We ran r²SCAN+rVV10 on Sm$_{11}$Ni$_{4}$In$_{9}$ (space group #65) and found that its ω$_{p}$,max is 3.31 eV and its plasma frequency ratio (largest/intermediate) is 2.0.
We ran r²SCAN + spin-orbit coupling on CaYCuTe$_{2}$Se (space group #63) and found that its r2SCAN-calculated gap including spin-orbit effects is 0.68 eV.
We ran MACE-MPA-0 (machine-learned potential) on TaNbCo (space group #69) and found that its E$_{f}$ is -0.2 eV atom⁻¹.
We ran r²SCAN with HSE06 band edges on a Cu-on-Bi antisite in monoclinic CuBi₂SbO₆ (space group No. 14) (remark: further charges may be stable) and found that its no. of unpaired e⁻ (charge 0) is 0.00, its no. of unpaired e⁻ (charge -1) is 1, its no. of unpaired e⁻ (charge -2) is 0.00 and its no. of unpaired e⁻ (charge -4) is 0.00.
We ran r²SCAN on O-site H (HO) (4-fold site) in fergusonite GdNbO$_{4}$ (3.12% H) and found that its net spin magnetic moment per cell is 55 μ_B and its maximum site-projected spin moment is 6.933 μ_B.
When Ta$_{3}$VRu$_{2}$ (space group #65) is calculated with r²SCAN, the average interband dielectric loss factor ε″ over the 800–2500 nm band is 52.
When N on S's site next to Nb on W's site in 2H-WS2 (space group P63/mmc) is calculated with HSE06, the binding energy for (N$_{\mathrm{S}}$–Nb$_{\mathrm{W}}$)$^{0}$ from N$_{\mathrm{S}}^{0}$ + Nb$_{\mathrm{W}}^{1-}$ + h⁺ (energy cost of separating the pair) is 0.20 eV, the binding energy for (N$_{\mathrm{S}}$–Nb$_{\mathrm{W}}$)$^{1-}$ from N$_{\mathrm{S}}^{0}$ + Nb$_{\mathrm{W}}^{1-}$ (energy cost of separating the pair) is -0.05 eV and the binding energy for (N$_{\mathrm{S}}$–Nb$_{\mathrm{W}}$)$^{2-}$ from N$_{\mathrm{S}}^{1-}$ + Nb$_{\mathrm{W}}^{1-}$ (energy cost of separating the pair) is -0.62 eV.
When Sr$_{2}$PdSn$_{6}$ (space group #164) is calculated with r²SCAN, the net spin moment is 0.0 Bohr magnetons per atom.
When Ta$_{3}$SeI$_{7}$ (space group #186) is calculated with r²SCAN+rVV10, the shear modulus μ is 19.6 GPa, the Young's modulus of elasticity is 48.7 GPa, the Poisson's ratio ν is 0.24, the crystallographic density D$_{x}$ is 7.37 g/cm3, the inverse volume compressibility is 27.2 GPa and the Ranganathan–Ostoja-Starzewski anisotropy index is 3.2.
When TiNbGa$_{6}$ (space group #123) (on the lattice of TiNbAl6) is calculated with r²SCAN, the phonon contribution to the basal-plane electrical resistivity at 300 K is 20.77 uOhm cm, the phonon-limited resistivity along the c axis at 300 K is 23.91 uOhm cm, the electron-phonon interaction constant lambda is 0.172 and the conduction-electron mean free path at 300 K is 12.79 nm.
When CsHIF (space group #8) is calculated with r²SCAN+rVV10, the electron occupation of the 5p subshell per cesium atom is 6.0, the cesium 5p band centre (filled states only, valence band top at zero) is -6.76 eV, the electron occupation of the 1s subshell per hydrogen atom is 0.4, the hydrogen 1s band centre (filled states only, valence band top at zero) is -7.24 eV, the electron occupation of the 5p subshell per iodine atom is 5.7 and the iodine 5p band centre (filled states only, valence band top at zero) is -0.44 eV.
When La$_{2}$InN$_{3}$ (space group #15) is calculated with r²SCAN, the In-site V$_{zz}$ is 4.55 ×10²¹ V/m², the quadrupole asymmetry parameter for indium is 0.98, the In quadrupolar coupling magnitude is 84.9 MHz and the highest NQR transition frequency for In is 13.0 MHz.
We ran r²SCAN with HSE06 band edges on Ca-site Li (LiCa) in SrCaNF (space group #160) (in the growth that favours it most) (remark: further charges may be stable) and found that its defect formation energy at mid-gap is 1.04 eV.
When C20H24Cl2N8Ru (space group I4) is calculated with r²SCAN+rVV10, the distance to the convex hull is 194 meV per atom, the cohesive energy E$_{c}$ is 4.79 eV atom⁻¹ and the crystallographic density D$_{x}$ is 1.67 g/cm3.
We ran r²SCAN on MgAuZn (space group #63) and found that its atomic volume is 18 Å³ per atom.
We ran r²SCAN+rVV10 on Au$_{2}$VSb (space group #139) and found that its crystallographic density D$_{x}$ is 12.30 g/cm3, its energy above the lowest-energy combination of other phases is 211 meV per atom, its cohesive energy E$_{c}$ is 3.78 eV atom⁻¹ and its DOS at the Fermi level is 0.45 per eV per atom.